Computed values

formula	space group	theory	wire-grid polarization extinction ratio (PER) at 193 nm [dB]	transmittance of the wire-grid polarizer at 193 nm [%]
Dy3NiSn3	Imm2	Meep, on r2SCAN	16.2	30